First-principles data

C₄H₇CdN₃O₆S [P-1] / r²SCAN+rVV10 / bulk modulus divided by modulus of rigidity 2.67 / speed of longitudinal sound waves 3.99 km/s / transverse acoustic velocity 1.99 km/s / mean sound speed 2.24 km/s / Debye temperature 306 K / minimum lattice thermal conductivity κ_min 0.94 W m-1 K-1
Ti₆AlSb₂ [P-62m] / r²SCAN (remark: metallic, and in good metals electrons carry most of the heat) / bulk modulus divided by modulus of rigidity 2.02 / speed of longitudinal sound waves 5.84 km/s / transverse acoustic velocity 3.19 km/s / mean sound speed 3.56 km/s / Debye temperature 401 K / minimum lattice thermal conductivity κ_min 0.98 W m-1 K-1
Mn₄CoNi₃Ge₄ [Pm] / r²SCAN (remark: metallic, and in good metals electrons carry most of the heat) / bulk modulus divided by modulus of rigidity 2.18 / speed of longitudinal sound waves 4.95 km/s / transverse acoustic velocity 2.64 km/s / mean sound speed 2.95 km/s / Debye temperature 371 K / minimum lattice thermal conductivity κ_min 1.0 W m-1 K-1
RbCrP₂Se₅S₂ [C2] / r²SCAN+rVV10 / bulk modulus divided by modulus of rigidity 2.06 / speed of longitudinal sound waves 3.11 km/s / transverse acoustic velocity 1.69 km/s / mean sound speed 1.89 km/s / Debye temperature 188 K / minimum lattice thermal conductivity κ_min 0.41 W m-1 K-1
Ca2YZn4Si4 [Immm] / r²SCAN (remark: metallic, and in good metals electrons carry most of the heat) / bulk modulus divided by modulus of rigidity 1.36 / speed of longitudinal sound waves 5.97 km/s / transverse acoustic velocity 3.64 km/s / mean sound speed 4.02 km/s / Debye temperature 448 K / minimum lattice thermal conductivity κ_min 1.0 W m-1 K-1
YZn₁₁ [I4₁/amd] / r²SCAN (remark: metallic, and in good metals electrons carry most of the heat) / bulk modulus divided by modulus of rigidity 1.80 / speed of longitudinal sound waves 4.78 km/s / transverse acoustic velocity 2.70 km/s / mean sound speed 3.00 km/s / Debye temperature 361 K / minimum lattice thermal conductivity κ_min 0.92 W m-1 K-1
Ca₃Si₂As₄ [P2₁/c] / r²SCAN / bulk modulus divided by modulus of rigidity 1.38 / speed of longitudinal sound waves 5.38 km/s / transverse acoustic velocity 3.27 km/s / mean sound speed 3.61 km/s / Debye temperature 374 K / minimum lattice thermal conductivity κ_min 0.80 W m-1 K-1
barium metasilicate [C2/c] / r²SCAN / bulk modulus divided by modulus of rigidity 2.04 / speed of longitudinal sound waves 5.24 km/s / transverse acoustic velocity 2.85 km/s / mean sound speed 3.18 km/s / Debye temperature 367 K / minimum lattice thermal conductivity κ_min 0.92 W m-1 K-1
CrRh₅Al₄ [P4/mmm] / r²SCAN (remark: metallic, and in good metals electrons carry most of the heat) / bulk modulus divided by modulus of rigidity 1.89 / speed of longitudinal sound waves 6.44 km/s / transverse acoustic velocity 3.59 km/s / mean sound speed 3.99 km/s / Debye temperature 501 K / minimum lattice thermal conductivity κ_min 1.3 W m-1 K-1
Mg₄Pd₂Cu [R-3m] / r²SCAN (remark: metallic, and in good metals electrons carry most of the heat) / bulk modulus divided by modulus of rigidity 2.97 / speed of longitudinal sound waves 4.62 km/s / transverse acoustic velocity 2.23 km/s / mean sound speed 2.50 km/s / Debye temperature 287 K / minimum lattice thermal conductivity κ_min 0.75 W m-1 K-1
Ca₃CuGa₃Ge₂ [P-62m] / r²SCAN (remark: metallic, and in good metals electrons carry most of the heat) / bulk modulus divided by modulus of rigidity 1.36 / speed of longitudinal sound waves 4.98 km/s / transverse acoustic velocity 3.03 km/s / mean sound speed 3.35 km/s / Debye temperature 367 K / minimum lattice thermal conductivity κ_min 0.83 W m-1 K-1
kappa-phase Hf₉W₄Ni / r²SCAN (remark: metallic, and in good metals electrons carry most of the heat) / bulk modulus divided by modulus of rigidity 2.50 / speed of longitudinal sound waves 4.04 km/s / transverse acoustic velocity 2.07 km/s / mean sound speed 2.31 km/s / Debye temperature 255 K / minimum lattice thermal conductivity κ_min 0.62 W m-1 K-1
silver(I) nitrate [R3c] / r²SCAN / bulk modulus divided by modulus of rigidity 4.11 / speed of longitudinal sound waves 3.09 km/s / transverse acoustic velocity 1.33 km/s / mean sound speed 1.50 km/s / Debye temperature 192 K / minimum lattice thermal conductivity κ_min 0.59 W m-1 K-1
Y₂Al₃Si [Pmm2] / r²SCAN (remark: metallic, and in good metals electrons carry most of the heat) / bulk modulus divided by modulus of rigidity 1.48 / speed of longitudinal sound waves 6.11 km/s / transverse acoustic velocity 3.65 km/s / mean sound speed 4.04 km/s / Debye temperature 435 K / minimum lattice thermal conductivity κ_min 0.98 W m-1 K-1
Co2Mn3O8 [Pmn21] / r²SCAN+U / bulk modulus divided by modulus of rigidity 2.42 / speed of longitudinal sound waves 7.03 km/s / transverse acoustic velocity 3.63 km/s / mean sound speed 4.06 km/s / Debye temperature 559 K / minimum lattice thermal conductivity κ_min 1.7 W m-1 K-1
Pd₄Au₃ [Immm] / r²SCAN (remark: metallic, and in good metals electrons carry most of the heat) / bulk modulus divided by modulus of rigidity 4.85 / speed of longitudinal sound waves 3.81 km/s / transverse acoustic velocity 1.53 km/s / mean sound speed 1.74 km/s / Debye temperature 205 K / minimum lattice thermal conductivity κ_min 0.60 W m-1 K-1
SrNi₂Ge [Pmmn] / r²SCAN (remark: metallic, and in good metals electrons carry most of the heat) / bulk modulus divided by modulus of rigidity 2.35 / speed of longitudinal sound waves 4.33 km/s / transverse acoustic velocity 2.26 km/s / mean sound speed 2.53 km/s / Debye temperature 282 K / minimum lattice thermal conductivity κ_min 0.69 W m-1 K-1
Ti₈Al₄CO₃ [P-3m1] / r²SCAN (remark: metallic, and in good metals electrons carry most of the heat) / bulk modulus divided by modulus of rigidity 1.55 / speed of longitudinal sound waves 8.26 km/s / transverse acoustic velocity 4.86 km/s / mean sound speed 5.39 km/s / Debye temperature 681 K / minimum lattice thermal conductivity κ_min 1.8 W m-1 K-1
CaVSi₄O₁₁ [Pna2₁] / r²SCAN+U / bulk modulus divided by modulus of rigidity 1.81 / speed of longitudinal sound waves 5.54 km/s / transverse acoustic velocity 3.13 km/s / mean sound speed 3.48 km/s / Debye temperature 417 K / minimum lattice thermal conductivity κ_min 1.1 W m-1 K-1
Mn₂FeNiN [P4/mmm] / r²SCAN (remark: metallic, and in good metals electrons carry most of the heat) / bulk modulus divided by modulus of rigidity 1.75 / speed of longitudinal sound waves 6.60 km/s / transverse acoustic velocity 3.76 km/s / mean sound speed 4.18 km/s / Debye temperature 550 K / minimum lattice thermal conductivity κ_min 1.5 W m-1 K-1
AgCuCdSnSe4 [I-4] / r²SCAN+rVV10 / bulk modulus divided by modulus of rigidity 3.60 / speed of longitudinal sound waves 3.70 km/s / transverse acoustic velocity 1.67 km/s / mean sound speed 1.88 km/s / Debye temperature 189 K / minimum lattice thermal conductivity κ_min 0.45 W m-1 K-1
Cu2MgSnSe4 [I-4] / r²SCAN / bulk modulus divided by modulus of rigidity 2.62 / speed of longitudinal sound waves 4.20 km/s / transverse acoustic velocity 2.11 km/s / mean sound speed 2.37 km/s / Debye temperature 245 K / minimum lattice thermal conductivity κ_min 0.56 W m-1 K-1
VMoPt₄ [Pmmm] / r²SCAN (remark: metallic, and in good metals electrons carry most of the heat) / bulk modulus divided by modulus of rigidity 2.00 / speed of longitudinal sound waves 5.10 km/s / transverse acoustic velocity 2.79 km/s / mean sound speed 3.11 km/s / Debye temperature 377 K / minimum lattice thermal conductivity κ_min 0.98 W m-1 K-1
Ba₂MgSeO₆ [Fm-3m] / r²SCAN / bulk modulus divided by modulus of rigidity 1.63 / speed of longitudinal sound waves 6.18 km/s / transverse acoustic velocity 3.59 km/s / mean sound speed 3.99 km/s / Debye temperature 509 K / minimum lattice thermal conductivity κ_min 1.4 W m-1 K-1
Sr₂Cu(PO₄)₂ [C2/m] / r²SCAN / bulk modulus divided by modulus of rigidity 2.36 / speed of longitudinal sound waves 5.47 km/s / transverse acoustic velocity 2.85 km/s / mean sound speed 3.19 km/s / Debye temperature 392 K / minimum lattice thermal conductivity κ_min 1.1 W m-1 K-1
YSc₃Pd₈Sn₄ [R-3m] / r²SCAN (remark: metallic, and in good metals electrons carry most of the heat) / bulk modulus divided by modulus of rigidity 3.49 / speed of longitudinal sound waves 4.38 km/s / transverse acoustic velocity 2.00 km/s / mean sound speed 2.25 km/s / Debye temperature 255 K / minimum lattice thermal conductivity κ_min 0.68 W m-1 K-1
C₁₂H₁₀Co₂O₁₁S₂ [C2/c] / r²SCAN+rVV10 / bulk modulus divided by modulus of rigidity 2.84 / speed of longitudinal sound waves 5.19 km/s / transverse acoustic velocity 2.54 km/s / mean sound speed 2.85 km/s / Debye temperature 392 K / minimum lattice thermal conductivity κ_min 1.2 W m-1 K-1
Ti₂Ni₂Rh₂GaAl [P-4m2] / r²SCAN (remark: metallic, and in good metals electrons carry most of the heat) / bulk modulus divided by modulus of rigidity 2.66 / speed of longitudinal sound waves 6.06 km/s / transverse acoustic velocity 3.03 km/s / mean sound speed 3.40 km/s / Debye temperature 427 K / minimum lattice thermal conductivity κ_min 1.2 W m-1 K-1
RbNb₄Br₁₁ [Pmma] / r²SCAN+rVV10 / bulk modulus divided by modulus of rigidity 1.77 / speed of longitudinal sound waves 3.17 km/s / transverse acoustic velocity 1.80 km/s / mean sound speed 2.00 km/s / Debye temperature 199 K / minimum lattice thermal conductivity κ_min 0.42 W m-1 K-1
Y₆NiTe₅ [C2/m] / r²SCAN+rVV10 (remark: metallic, and in good metals electrons carry most of the heat) / bulk modulus divided by modulus of rigidity 1.51 / speed of longitudinal sound waves 4.11 km/s / transverse acoustic velocity 2.44 km/s / mean sound speed 2.70 km/s / Debye temperature 263 K / minimum lattice thermal conductivity κ_min 0.54 W m-1 K-1
CaBi2HfO6 [R3] / r²SCAN / bulk modulus divided by modulus of rigidity 3.16 / speed of longitudinal sound waves 3.51 km/s / transverse acoustic velocity 1.65 km/s / mean sound speed 1.86 km/s / Debye temperature 225 K / minimum lattice thermal conductivity κ_min 0.62 W m-1 K-1
C₆H₁₆F₂N₄O₂ [P1] / r²SCAN+rVV10 / bulk modulus divided by modulus of rigidity 3.46 / speed of longitudinal sound waves 4.57 km/s / transverse acoustic velocity 2.09 km/s / mean sound speed 2.35 km/s / Debye temperature 354 K / minimum lattice thermal conductivity κ_min 1.2 W m-1 K-1